First-principles data

Within DFT-r2SCAN, Sr2Bi3FeO12 (P-1) is found to have a cell volume (Z = 2) of 495.0 Å³ and a volume per atom of 13.75 Å³.
Within PET-OMat-S (machine-learned potential), Co7 Fe1 Sn1 Ta3 (R3m, no. 160) is found to have a cell volume (hexagonal axes) of 466.1 Å³ and a number of formula units Z of 3.
NaMnO4 (P21/c) was studied in DFT-r2SCAN, where its cell volume (Z = 4) equals 335.0 Å³.
Within DFT-r2SCAN, Ce1 La1 Lu1 N5 P1 (Fmmm, no. 69) is found to have a cell volume of 916.6 Å³ and a number of atoms in the cell of 72.
Br6 Nb1 Rb2 (Fm-3m, no. 225) was studied in AM05, where its cell volume equals 1209 Å³, its number of formula units Z equals 4 and its volume per atom equals 33.58 Å³.
Within r2SCAN+rVV10, Ba3 Bi2 Ca3 Ga1 (P-62m, no. 189) is found to have a cell volume (9 atoms) of 334.9 Å³.
Al1 As3 Ga4 Sb2 (Cm, no. 8) was studied in DFT-PBE, where its cell volume (20 atoms) equals 521.9 Å³.
Within DFT-r2SCAN, Ba2SrAu3O6 (C2/m) is found to have a cell volume (24 atoms) of 529.3 Å³ and a volume per atom of 22.05 Å³.
Within DFT (LDA), Al2 Co1 (P-3m1, no. 164) is found to have a cell volume of 38.48 Å³ and a number of atoms in the cell of 3.
As1 Ba5 P7 (Cm, no. 8) was studied in PET-OMat-S (machine-learned potential), where its cell volume equals 804.0 Å³ and its number of atoms in the cell equals 26.
Bi1 Sc1 Te3 (R3m, no. 160) was studied in rev-vdW-DF2, where its cell volume (hexagonal axes, Z = 3) equals 480.6 Å³.
Within DFT-r2SCAN, Ti2IrPtNi2Tl2 (P-4m2) is found to have a cell volume of 125.6 Å³ and a number of atoms in the cell of 8.